DFT results

Crystal	Space group	Theory	Result
SbS2	No. 4	r2SCAN+rVV10	⟨q_Bader⟩(Sb) 1.25 e; ⟨q_Bader⟩(S) -0.63 e
C3H10I3NO3Pb	C2	r2SCAN+rVV10	⟨q_Bader⟩(N) -1.14 e; ⟨q_Bader⟩(H) 0.36 e; ⟨q_Bader⟩(Pb) 1.02 e; ⟨q_Bader⟩(C) 0.67 e; ⟨q_Bader⟩(O) -1.24 e; ⟨q_Bader⟩(I) -0.58 e
Bi2Al4O9	No. 55	r2SCAN meta-GGA	⟨q_Bader⟩(Bi) 1.94 e; ⟨q_Bader⟩(Al) 2.58 e; ⟨q_Bader⟩(O) -1.58 e
YBiSn2O7	Imma	r2SCAN meta-GGA	⟨q_Bader⟩(Y) 2.29 e; ⟨q_Bader⟩(Bi) 2.00 e; ⟨q_Bader⟩(Sn) 2.58 e; ⟨q_Bader⟩(O) -1.35 e
FePd9Au2	No. 123	r2SCAN meta-GGA	⟨q_Bader⟩(Fe) 0.88 e; ⟨q_Bader⟩(Pd) -0.06 e; ⟨q_Bader⟩(Au) -0.17 e
Ca3Mg9Ag2	No. 71	r2SCAN meta-GGA	⟨q_Bader⟩(Ca) 1.29 e; ⟨q_Bader⟩(Mg) 0.21 e; ⟨q_Bader⟩(Ag) -2.87 e
Sr2RuIrIn4	No. 38	r2SCAN meta-GGA	⟨q_Bader⟩(Sr) 1.35 e; ⟨q_Bader⟩(Ru) -1.11 e; ⟨q_Bader⟩(Ir) -1.52 e; ⟨q_Bader⟩(In) -0.02 e
MnNi8	No. 139	r2SCAN meta-GGA	⟨q_Bader⟩(Mn) 0.69 e; ⟨q_Bader⟩(Ni) -0.09 e
K4VBr6	No. 167	r2SCAN+U+rVV10	⟨q_Bader⟩(K) 0.85 e; ⟨q_Bader⟩(V) 1.35 e; ⟨q_Bader⟩(Br) -0.79 e
Ba6P2Br3Cl	No. 12	r2SCAN+rVV10	⟨q_Bader⟩(Ba) 1.28 e; ⟨q_Bader⟩(P) -1.96 e; ⟨q_Bader⟩(Br) -0.93 e; ⟨q_Bader⟩(Cl) -0.97 e
Ca8Pd2Bi	No. 12	r2SCAN meta-GGA	⟨q_Bader⟩(Ca) 1.15 e; ⟨q_Bader⟩(Pd) -3.39 e; ⟨q_Bader⟩(Bi) -2.40 e
RbPmTe2	No. 166	r2SCAN+rVV10	⟨q_Bader⟩(Rb) 0.78 e; ⟨q_Bader⟩(Pm) 1.78 e; ⟨q_Bader⟩(Te) -1.28 e